Simulation summary

* AgGeO(AsO4) (space group C2/c, monoclinic): DFT (r2SCAN) mean phonon frequency (Ag) 103 cm-1, mean phonon frequency (Ge) 255 cm-1, mean phonon frequency (As) 328 cm-1, mean phonon frequency (O) 466 cm-1
* Nb3Cr3C (space group Fd-3m), (111) surface: PET-MAD, on structures that it relaxed and DFT didn't (remark: on the Nb side of (111), with the saddle 0.27 eV below the gas) barrier to splitting gaseous H2 by a learned potential, which relaxed the structures 0.00 eV
* La3Rh4Ge4 (space group I-43m): DFT (r2SCAN) electrons per atom (filled shells, La 5d) 2.1, band centre from the Fermi level (filled shells, La 5d) -2.72 eV, electrons per atom (filled shells, La 4f) 0.2, band centre from the Fermi level (filled shells, La 4f) -2.09 eV, electrons per atom (filled shells, Rh 4d) 8.3, band centre from the Fermi level (filled shells, Rh 4d) -3.13 eV
* chromium nickel antimonide Cr2Ni9Sb (space group P4/mmm, tetragonal): DFT (r2SCAN) unscreened plasma energy of free electrons 2.65 eV, least unscreened plasma energy over polarisations 2.08 eV, lowest plasmon 14.75 eV, plasmonic quality −ε1/ε2 at 633 nm 0.33, sunlight absorbed by an opaque piece 35 %, daylight through a 10 nm film 17 %
* SrCuMgF6 (space group P-31c): DFT (r2SCAN) mean electron mass 45.00 electron masses
* wurtz-stannite Li2CdGeS4: hybrid DFT (HSE06) calculated least direct gap 3.47 eV, density 3.18 g/cm³, energy above competing phases -11 meV/atom [experimental value: band gap 3.1 eV]
* BaAg2S2 (space group P-3m1): DFT (r2SCAN) elastic constant (C11) 88.7 GPa, elastic constant (C12) 36.4 GPa, elastic constant (C13) 38.7 GPa, elastic constant (C33) 94.9 GPa, elastic constant (C44) 12.6 GPa, elastic constant (C14) 3.4 GPa
* magnesium mercury oxide MgHgO2 (space group R-3m, rhombohedral): DFT (r2SCAN) field gradient Vzz (Mg) 0.96 ×10²¹ V/m², field gradient's asymmetry (Mg) 0.00, quadrupole coupling size (Mg) 4.62 MHz, highest NQR line (Mg) 1.39 MHz, field gradient Vzz (O) 13.6 ×10²¹ V/m², field gradient's asymmetry (O) 0.00
* zinc-blende GaAs (space group F-43m), B on Ga's site next to N on As's site: hybrid DFT (HSE06) (remark: B_Ga–N_As(-2) has rearranged away from the named sites) binding energy (positive if they attract) (B_Ga(0) + N_As(0) + 2 e⁻ → B_Ga–N_As(-2)) 0.46 eV
* lutetium palladium telluride Lu7Pd2Te2 (space group Imm2, orthorhombic): DFT (r2SCAN) field gradient Vzz (Pd) 10.5 ×10²¹ V/m², field gradient's asymmetry (Pd) 0.35, quadrupole coupling size (Pd) 167 MHz, highest NQR line (Pd) 49.0 MHz
* calcium magnesium potassium iodide CaMgK2I6 (space group Pm, monoclinic), in the CaMgTl2I6 lattice: r²SCAN+rVV10 lowest optical phonon at the zone centre (negative if imaginary) 13.85 cm⁻¹
* Ti3Ir2CoAl3 (space group P-62m): PBEsol+DMFT largest lasting moment of a d shell in the paramagnet 0.327 μB, largest instantaneous moment of a d shell 1.576 μB, mass enhancement of the quasiparticles 1.447